Computed values

compound & symmetry & method & result \\
\hline
Fe2Ni5Pt5 & C2/m & r2SCAN with spin–orbit coupling & magnetocrystalline anisotropy coefficient 1.33 MJ/m³; magnetocrystalline anisotropy field μ₀H_A 3.6 T; magnetic hardness parameter √(K/(μ₀M_s²)) 1.41; theoretical (BH)_max 168 kJ/m³; spin part of the magnetisation 0.92 T \\
CrMnRu$_{2}$ intermetallic & Amm2 & r2SCAN with spin–orbit coupling & magnetocrystalline anisotropy coefficient 2.40 MJ/m³; magnetic anisotropy ΔE 0.40 meV per magnetic atom \\
Sc$_{2}$CoNi$_{3}$ intermetallic & P6$_{3}$/mmc & r2SCAN with spin–orbit coupling & magnetocrystalline anisotropy coefficient 0.53 MJ/m³; magnetic anisotropy ΔE 0.27 meV per magnetic atom \\
Sc2VPd9 & P4/mmm & r2SCAN with spin–orbit coupling & magnetocrystalline anisotropy coefficient -0.19 MJ/m³; magnetic anisotropy ΔE -0.22 meV per magnetic atom \\
hexagonal RbMnCl3 & P63/mmc & r2SCAN with spin–orbit coupling & magnetocrystalline anisotropy coefficient -0.054 MJ/m³; magnetic anisotropy ΔE -0.044 meV per magnetic atom \\
lutetium manganese germanide (LuMn$_{2}$Ge$_{2}$) & I4/mmm & r2SCAN with spin–orbit coupling & magnetocrystalline anisotropy coefficient 0.57 MJ/m³; magnetic anisotropy ΔE 0.15 meV per magnetic atom \\
potassium hexafluororhodate(IV) & P$\bar{3}$m1 & r2SCAN with spin–orbit coupling & magnetocrystalline anisotropy coefficient -6.43 MJ/m³; magnetic anisotropy ΔE -5.2 meV per magnetic atom \\
HfMnNiAl$_{5}$ intermetallic & I4mm & r2SCAN with spin–orbit coupling & magnetocrystalline anisotropy coefficient -0.53 MJ/m³; magnetic anisotropy ΔE -0.39 meV per magnetic atom; spin part of the magnetisation 0.32 T \\